{"compound": "barium gold copper phosphide (Ba2AuCuP2)", "space_group": "P-6m2", "system": "P = 6 GPa", "method": "r²SCAN", "volume [Å³ per atom]": 22.8}
{"compound": "Ge1 P4 Si1 Zn2", "space_group": "I-4", "method": "r2SCAN+rVV10", "calculated density [g/cm³]": 3.84, "formation energy ΔEcp relative to the most competing phases [meV per atom]": 0, "E_coh per atom [eV per atom]": 3.64}
{"compound": "yttrium platinum germanide (YPt2Ge)", "space_group": "Pnma", "method": "r²SCAN", "absorptive part of the interband relative permittivity at 0.5 eV": 33, "absorptive part of the interband relative permittivity at 0.75 eV": 27, "absorptive part of the interband relative permittivity at 1 eV": 22, "absorptive part of the interband relative permittivity at 1.25 eV": 23, "absorptive part of the interband relative permittivity at 1.5 eV": 21, "absorptive part of the interband relative permittivity at 2 eV": 23}
{"compound": "Ni2Ir3Ga3", "space_group": "R-3m", "method": "r²SCAN", "remark": "the magnetic order is undecided", "net spin moment [μB/atom]": 0.00}
{"compound": "intermetallic VIrPtZn", "space_group": "P4mm", "method": "r²SCAN", "Zn quadrupolar coupling constant CQ (absolute value) [MHz]": 2.14, "maximum zinc nuclear quadrupole resonance (NQR) frequency [MHz]": 0.641}
{"compound": "BaSr3Co4O12", "space_group": "P1", "method": "r2SCAN+U", "bulk modulus B0 [GPa]": 88}
{"compound": "Ag3Au2Zn", "space_group": "Cmmm", "method": "r²SCAN", "occupation n_4d per Ag atom": 9.9, "silver 4d band centre (filled states only, Fermi level at zero) [eV]": -4.89, "occupation n_5d per Au atom": 9.8, "gold 5d band centre (filled states only, Fermi level at zero) [eV]": -4.54, "occupation n_3d per Zn atom": 10, "zinc 3d band centre (filled states only, Fermi level at zero) [eV]": -7.72}
{"compound": "Al1 Cs1 P2 S6 Se1", "space_group": "C2", "method": "r²SCAN", "Eg (r2SCAN, no SOC) [eV]": 2.83}